compound & space group & method & result & experiment \\
\hline
trigonal ZrTi2Pd3Si3 & P3m1 & GGA-PBEsol & hole mass (harmonic mean over directions) 0.823 m_e; shear modulus (Hill average) 61.28 GPa; Young's modulus (Hill average) 162.6 GPa; elastic constant C11 252.2 GPa; elastic constant C12 113.9 GPa & - \\
wurtzite cadmium telluride & - & GGA-PBEsol & hole mass (harmonic mean over directions) 0.167 m_e; shear modulus (Hill average) 13.80 GPa; Young's modulus (Hill average) 37.31 GPa; elastic constant C11 61.14 GPa; elastic constant C12 35.10 GPa & CdTe (F-43m): hole mass 0.72 m_e, shear modulus 14.2 GPa; CdTe (phase not stated): Young's modulus 35.9 GPa (polycrystal, 77 K, hot-pressed Irtran) \\
trigonal MgZn2F6 & P-31m & mTASK & hole mass (harmonic mean over directions) 2.549 m_e & - \\
hexagonal beryllium nitride & P63/mmc & GGA-PBEsol & hole mass (harmonic mean over directions) 0.786 m_e & - \\